We ran DFT-r2SCAN on Ba2Si5N8 (Pmn21) and found that its volume of the conventional unit cell is 378.3 Å³ and its number of formula units Z is 2.

We ran SevenNet-0 (machine-learned potential) on NiCoCeAs2 (#129) and found that its volume of the conventional unit cell is 163.7 Å³ and its number of formula units Z is 2.

When CsCl-type CoTi is calculated with PET-OMat-S (machine-learned potential), the volume of the conventional unit cell (2 atoms) is 26.52 Å³ and the volume per atom is 13.26 Å³.

We ran DFT-r2SCAN on potassium iodate (#31) and found that its volume of the conventional unit cell (10 atoms) is 178.0 Å³ and its volume per atom is 17.80 Å³.

We ran rev-vdW-DF2 on ordered Hf0.5Zr0.5Sn3S8 (#8) and found that its volume of the conventional unit cell (48 atoms) is 1101 Å³.

We ran PET-OMat-S (machine-learned potential) on Pd5Ni (#65) and found that its volume of the conventional unit cell (Z = 2) is 175.7 Å³.

We ran DFT-PBEsol on Hf2N2O (#12) and found that its volume of the conventional unit cell is 347.8 Å³ and its number of atoms in the cell is 30.

When ε-FeSi-type nickel monosilicide is calculated with DFT-PBEsol, the volume of the conventional unit cell is 89.17 Å³ and the number of formula units Z is 4.

When CaBePO4F (#14) is calculated with DFT-r2SCAN, the volume of the conventional unit cell (32 atoms) is 353.6 Å³.

We ran DFT (LDA) on GaCd2LiS4 (#121) and found that its volume of the conventional unit cell (16 atoms) is 344.4 Å³.

When tantalum tetrafluoride (#139) is calculated with rVV10, the volume of the conventional unit cell (Z = 2) is 132.5 Å³.

We ran r2SCAN+rVV10 on Pt2RhO6 (C2/m) and found that its volume of the conventional unit cell is 209.5 Å³ and its number of atoms in the cell is 18.

We ran r2SCAN+rVV10 on TcRbF5 (#15) and found that its volume of the conventional unit cell is 450.5 Å³, its number of atoms in the cell is 28 and its volume per atom is 16.09 Å³.

When EuK2GeSe5 (#14) is calculated with BLYP (remark: it relaxed far from the starting structure), the volume of the conventional unit cell is 1176 Å³ and the number of atoms in the cell is 36.

When CoCu2Au (#216) is calculated with SevenNet-l3i5 (machine-learned potential), the volume of the conventional unit cell (16 atoms) is 213.9 Å³.

When fluorite-type strontium chloride (#225) is calculated with r2SCAN+rVV10, the volume of the conventional unit cell is 335.6 Å³ and the number of atoms in the cell is 12.